Calculated properties

orthorhombic AlGe3Sr2 (Pnma, orthorhombic) | r²SCAN | plasma frequency ω_p 2.12 eV | RMS Fermi velocity 4.55 ×10⁵ m/s | ρ_0λ product 55.3 ×10⁻¹⁶ Ω m² | minimum plasma energy ħω_p 0.89 eV | maximum plasma frequency 2.73 eV | ρλ product along the best axis 35.8 ×10⁻¹⁶ Ω m²
rhombohedral Mg4Se3Te (R3m, rhombohedral), F_Se, site 3a at 0 0 0.81 | r2SCAN+rVV10 with HSE06 band edges | ZPL position for hole capture by a center of charge 0 1.84 eV | relaxation energy E_rel (hole capture, initial charge 0) 1.11 eV | ⟨ħω⟩ (h⁺ capture, initial q = 0) 25 meV | lower bound on the electron–phonon coupling strength (Huang–Rhys S) for hole capture at defect charge 0 44.1 | classical hole capture barrier (q = 0) 0.12 eV | E_em (radiative h⁺ capture, initial charge 0) 0.74 eV
monoclinic Al2CoGaO6 (Cm, monoclinic) | r²SCAN | compression modulus 200 GPa
orthorhombic Au2CdCs2MgTe4 (C222, orthorhombic) | r2SCANh | high-frequency dielectric constant ε_∞ 5.16 | lowest zone-center optical phonon frequency 21 1/cm | highest Γ-point phonon frequency including LO–TO splitting 261 1/cm